When K2HgSe in Fm-3m is calculated with QSGW, the least direct gap by QSGW is 3.63 eV. When NH4Al(CO3)(OH)2 in Pnma is calculated with r2SCAN+rVV10, the energy above hull is 0.0 meV/atom, the cohesive energy is 4.61 eV/atom and the density is 2.11 g/cm³. We ran r2SCAN on Hf10Ga6N in P-31m and found that its states at the Fermi level is 0.77 per eV per atom. We ran r2SCAN on SrIrCu in Imma and found that its elastic constant (C44) is 53.4 GPa, its elastic constant (C55) is 45.5 GPa and its elastic constant (C66) is 34.3 GPa. We ran r2SCAN on the (110) surface of TaNb2Mo3 in P4/mmm (4.5 Å film) and found that its work function is 4.49 eV. We ran r2SCAN+U on NaInNpCl6 in P-31c and found that its magnetic moment is 0.33 μB/atom. When Ca2Ni17 in R-3m is calculated with r2SCAN, the plasma frequency is 3.66 eV, the rms Fermi velocity is 2.64 ×10⁵ m/s, the resistivity times mean free path is 13.0 ×10⁻¹⁶ Ω m², the lowest plasma frequency is 3.51 eV, the highest plasma frequency is 3.94 eV and the resistivity times mean free path along best axis is 10.9 ×10⁻¹⁶ Ω m². We ran PBEsol on MgCdZnO3 in P3m1 (under uniaxial strain of +1.5% in the [1-100] direction) and found that its volume is 13.2 Å³/atom. When valence-band holes in Mg2Cd3TeS4 in I-4m2 is calculated with r2SCAN + SOC, the highest power factor over relaxation time (300 K) is 28 ×10¹⁰ W/(m K² s), the highest power factor over relaxation time (600 K) is 48 ×10¹⁰ W/(m K² s) and the highest power factor over relaxation time (900 K) is 59 ×10¹⁰ W/(m K² s). When Sr2AgSn8 in P4/mmm is calculated with r2SCAN, the shear modulus is 15.1 GPa, the Young's modulus is 40.9 GPa, the Poisson ratio is 0.35, the density is 6.65 g/cm³, the hydrostatic bulk modulus is 46.1 GPa and the universal anisotropy index is 0.32. When LaWBO6 in P2_1 is calculated with HSE06, the magnetic moment is 0.00 μB/atom. We ran r2SCAN+U+rVV10 on MnF5 in Pbcm and found that its electron density of states mass is 9.5 m_e, its effective density of conduction states at 300 K is 7.3e+20 per cm³, its distance to the next conduction band of its spin is 0.00 eV, its distance to the conduction bottom of the other spin is 2.05 eV, its hole mass is 4.4 m_e and its hole density of states mass is 2.9 m_e. We ran r2SCAN on Ni6Ge2As in P-62m and found that its permittivity at 633 nm (ε1) is -5.6 and its permittivity at 633 nm (ε2) is 23. When Mn3Pa2O8 in C2/m is calculated with r2SCAN+U shifted to the HSE06 gap, the calculated onset above band gap is 0.11 eV, the onset of direct absorption at 10 per μm is 3.31 eV, the direct absorption at 589 nm is 0.00 per μm and the efficiency of an ideal solar cell 0.5 μm thick by direct absorption is 8.0 %. When hexagonal zirconium(0001) on silica(101) [I-42d] is calculated with r2SCAN+rVV10, the shortest distance across is 2.12 Å. When the 1T-TaS2/ML WSi2N4 junction is calculated with r2SCAN+rVV10, the unrelaxed work of separation is 0.314 J/m², the spacing is 3.25 Å, the work function of the contact is 5.19 eV and the change of vacuum level on adding the sheet is -0.162 eV. When PdTe2 in Pnnm is calculated with r2SCAN+rVV10, the states at Fermi level with spin-orbit coupling is 0.48 per eV per atom. When TiCo2Pd in P4/mmm is calculated with r2SCAN, the interband ε2 (0.5 eV) is 23, the interband ε2 (0.75 eV) is 21, the interband ε2 (1 eV) is 18, the interband ε2 (1.25 eV) is 26, the interband ε2 (1.5 eV) is 35 and the interband ε2 (2 eV) is 42. We ran r2SCAN, harmonic on Mg2Pd2H in Cmce and found that its lowest optical phonon at Γ (negative if imaginary) by r2SCAN is 78 cm⁻¹, its highest phonon at Γ without the LO shift by r2SCAN is 1460 cm⁻¹, its lowest phonon among the waves that double the cell (negative if imaginary) by r2SCAN is 39 cm⁻¹, its most imaginary phonon (negative, or 0 if there is none) by r2SCAN is 0 cm⁻¹, its top of the phonon spectrum by r2SCAN is 1477 cm⁻¹ and its mean phonon frequency by r2SCAN is 313 cm⁻¹. When CsCeBeSe4 in P2_1/m is calculated with r2SCAN+rVV10, the plasma frequency is 2.36 eV, the rms Fermi velocity is 3.68 ×10⁵ m/s, the resistivity times mean free path is 65.7 ×10⁻¹⁶ Ω m², the lowest plasma frequency is 0.06 eV, the highest plasma frequency is 4.08 eV and the resistivity times mean free path along best axis is 22.2 ×10⁻¹⁶ Ω m². When the silicon(111)–strontium monosilicide interface, with Ti segregated at the interface is calculated with r2SCAN, the interface energy is 0.40 J/m². When K2WBr2Cl4 in I4/m is calculated with r2SCAN+U+rVV10 shifted to the HSE06 gap, the calculated onset above band gap is 1.07 eV, the onset of direct absorption at 10 per μm is 2.98 eV, the direct absorption at 589 nm is 0.00 per μm and the efficiency of an ideal solar cell 0.5 μm thick by direct absorption is 6.3 %. When SrAg2GaSn in I4mm is calculated with r2SCAN, the interband ε2 (0.5 eV) is 38, the interband ε2 (0.75 eV) is 24, the interband ε2 (1 eV) is 12, the interband ε2 (1.25 eV) is 13, the interband ε2 (1.5 eV) is 14 and the interband ε2 (2 eV) is 12. When HS2IO8 in P2_1/c is calculated with r2SCAN+rVV10, the hole mass (along b) is 2.0 m_e and the hole mass (along c) is 10 m_e.